Ag4BaLi8 (#139); r²SCAN; Fermi-level DOS projected onto Ba 5d orbitals (per eV per Ba atom) 1.04; Fermi-level DOS projected onto Ag 4d orbitals (per eV per Ag atom) 0.030
CaK2O8S2 (#166); r²SCAN; magnetic moment per atom 0.00 μB/atom
CGa2Nb6 (#123); r²SCAN; E_form -0.31 eV atom⁻¹
B20 FeSi; BEEF-vdW; speed of sound for longitudinal waves 8.06 km s⁻¹; S-wave velocity VS 4.78 km s⁻¹; Debye temperature TD 709 K [expt.: Debye temperature = 520 K]
CCu3In (#221), in the Ni3InC lattice; r²SCAN; mean NN distance 2.078 Å; avg. NN distance at the Cu site (2 neighbors) 1.919 Å
orthorhombic GeN2Zn (#33); r²SCAN; elastic constant C11 334 GPa; elastic constant C12 129 GPa; elastic constant C13 89.4 GPa; elastic constant C22 325 GPa; elastic constant C23 97.3 GPa; elastic constant C33 381 GPa
O15Sr3Ta5 (#127); r²SCAN; Fermi-level DOS projected onto Sr 4d orbitals (per eV per Sr atom) 0.013; Fermi-level DOS projected onto Ta 5d orbitals (per eV per Ta atom) 0.44; Fermi-level DOS projected onto O 2p orbitals (per eV per O atom) 0.013
Ca2AuBi (P4/mmm); r²SCAN+rVV10; small-sphere absorption in water over the 400–700 nm range 31 μm²/μm³; small-sphere absorption in water over the 700–1350 nm range 2.8 μm²/μm³
AsGeP (#4); r²SCAN with spin–orbit coupling (remark: The undoped crystal's own electrons and holes change the coefficient by 10 μV/K or more up to 10¹⁸ per cm³ at 900 K, and the second set's often at heavier doping and lower temperature too. Those values hang on the gap, and on giving electrons and holes the same relaxation time. r2SCAN usually makes a gap too narrow. HSE06 gives these bands a gap of 1.42 eV); Seebeck coefficient at zero doping and 600 K with 1/τ(E) ∝ DOS(E) -661 μV K⁻¹; Seebeck coefficient at zero doping and 900 K with 1/τ(E) ∝ DOS(E) -483 μV K⁻¹
IrNb4Rh3 (#47); r²SCAN; g(EF) 0.79 per eV per atom
CaY3Ga2 (Pmc21); r²SCAN; elastic constant C44 36.0 GPa; elastic constant C55 44.2 GPa; elastic constant C66 29.4 GPa
Ag2Pd3Pt3 (#12); r²SCAN; g(EF) 1.19 per eV per atom
IrLa2Mg4Rh (#38); r²SCAN; g(EF) 0.65 per eV per atom
HgPbSSe (#186), under 1 GPa; LDA; softest optical mode frequency at q = 0 (negative if unstable) 12.00 cm⁻¹
Ni(CH3O2N2)2·2H2O (C2/c); r²SCAN+U+rVV10; average volume of nickel atoms by Bader partitioning 9.2 Å^3; average volume of carbon atoms by Bader partitioning 3.5 Å^3; average volume of oxygen atoms by Bader partitioning 15.8 Å^3; average volume of nitrogen atoms by Bader partitioning 12.5 Å^3; average volume of hydrogen atoms by Bader partitioning 2.5 Å^3
CsLaTe2(11-20) (#166), 4.7-Å-thick slab; PBEsol; conduction band minimum below the vacuum level 2.46 eV